First-principles data

HSE06 + spin-orbit coupling gives electrons in GaV3O9 [C2/c] a Seebeck coefficient at 300 K and a carrier concentration of 1e+18 cm⁻³ of -673 μV K⁻¹, a Seebeck coefficient at 300 K and a carrier concentration of 1e+19 cm⁻³ of -475 μV K⁻¹, a Seebeck coefficient at 300 K and a carrier concentration of 1e+20 cm⁻³ of -279 μV K⁻¹ and a Seebeck coefficient at 300 K and a carrier concentration of 1e+21 cm⁻³ of -98 μV K⁻¹.

r2SCAN + spin-orbit coupling gives positive charge carriers (holes) in Na3SnSi3O9F [#12] (remark: The holes are so heavy that they may hop rather than move in bands, which the calculation assumes) a Seebeck coefficient at 300 K and a carrier concentration of 1e+18 cm⁻³ of 702 μV K⁻¹, a Seebeck coefficient at 300 K and a carrier concentration of 1e+19 cm⁻³ of 503 μV K⁻¹, a Seebeck coefficient at 300 K and a carrier concentration of 1e+20 cm⁻³ of 305 μV K⁻¹ and a Seebeck coefficient at 300 K and a carrier concentration of 1e+21 cm⁻³ of 107 μV K⁻¹.

r2SCAN + spin-orbit coupling gives positive charge carriers (holes) in NbOCl3 (niobium oxytrichloride) [#113] (remark: The holes are so heavy that they may hop rather than move in bands, which the calculation assumes) a Seebeck coefficient at 300 K and a carrier concentration of 1e+18 cm⁻³ of 796 μV K⁻¹, a Seebeck coefficient at 300 K and a carrier concentration of 1e+19 cm⁻³ of 598 μV K⁻¹, a Seebeck coefficient at 300 K and a carrier concentration of 1e+20 cm⁻³ of 399 μV K⁻¹ and a Seebeck coefficient at 300 K and a carrier concentration of 1e+21 cm⁻³ of 198 μV K⁻¹.

r2SCAN + spin-orbit coupling gives conduction electrons in Zn3Ti2O7 [#36] a Seebeck coefficient at 300 K and a carrier concentration of 1e+18 cm⁻³ of -696 μV K⁻¹, a Seebeck coefficient at 300 K and a carrier concentration of 1e+19 cm⁻³ of -498 μV K⁻¹, a Seebeck coefficient at 300 K and a carrier concentration of 1e+20 cm⁻³ of -306 μV K⁻¹ and a Seebeck coefficient at 300 K and a carrier concentration of 1e+21 cm⁻³ of -153 μV K⁻¹.

r2SCAN + spin-orbit coupling gives conduction electrons in Ba3SrTa2O9 [#194] a Seebeck coefficient at 300 K and a carrier concentration of 1e+18 cm⁻³ of -583 μV K⁻¹, a Seebeck coefficient at 300 K and a carrier concentration of 1e+19 cm⁻³ of -388 μV K⁻¹, a Seebeck coefficient at 300 K and a carrier concentration of 1e+20 cm⁻³ of -222 μV K⁻¹ and a Seebeck coefficient at 300 K and a carrier concentration of 1e+21 cm⁻³ of -101 μV K⁻¹.

r2SCAN + spin-orbit coupling gives positive charge carriers (holes) in AgCu3In4Te8 [#1] (remark: The undoped crystal's own electrons and holes change the coefficient by 10 μV/K or more up to 10¹⁸ per cm³ at 600 K and up to 10¹⁹ at 900 K, and the second set's often at heavier doping and lower temperature too. Those values, of which some even have their sign reversed, hang on the gap, and on giving electrons and holes the same relaxation time. r2SCAN usually makes a gap too narrow. HSE06 gives these bands a gap of 0.75 eV) a Seebeck coefficient at 300 K and a carrier concentration of 1e+18 cm⁻³ of 445 μV K⁻¹, a Seebeck coefficient at 300 K and a carrier concentration of 1e+19 cm⁻³ of 252 μV K⁻¹, a Seebeck coefficient at 300 K and a carrier concentration of 1e+20 cm⁻³ of 96 μV K⁻¹ and a Seebeck coefficient at 300 K and a carrier concentration of 1e+21 cm⁻³ of 24 μV K⁻¹.

HSE06 + spin-orbit coupling gives conduction electrons in AgCd2AlO4 [#121] a Seebeck coefficient at 300 K and a carrier concentration of 1e+18 cm⁻³ of -331 μV K⁻¹, a Seebeck coefficient at 300 K and a carrier concentration of 1e+19 cm⁻³ of -150 μV K⁻¹ and a Seebeck coefficient at 300 K and a carrier concentration of 1e+20 cm⁻³ of -41 μV K⁻¹.

HSE06 + spin-orbit coupling predicts that electrons in BaZnGe [P63/mmc] has a Seebeck coefficient at 300 K and a carrier concentration of 1e+18 cm⁻³ of -2 μV K⁻¹, a Seebeck coefficient at 300 K and a carrier concentration of 1e+19 cm⁻³ of -2 μV K⁻¹ and a Seebeck coefficient at 300 K and a carrier concentration of 1e+21 cm⁻³ of -11 μV K⁻¹.